{"formula": "Mg₄Se₃S", "sg": "No. 215", "xc": "DFT (r2SCAN)", "unit cell volume (8 atoms) [Å³]": 201.9}
{"formula": "Be2BO2N", "sg": "P3m1", "xc": "DFT (PBE)", "unit cell volume [Å³]": 79.32, "number of atoms in the cell": 12}